First-principles data

We ran phonons at Γ and the response to a field (r2SCAN+rVV10) on orthorhombic Sn₃TeSe₂ (space group #62) (temperature: 600, bands: hse06, carriers: electrons, doping: 19) and found that its static dielectric constant used in AMSET is 34.7 and its effective polar optical phonon energy is 19 meV.